Within HSE06, BaSr₃O₄ (Pm-3m, No. 221) (remark: without LO-TO splitting) is found to have a highest-frequency Γ mode without LO–TO splitting of 303 1/cm.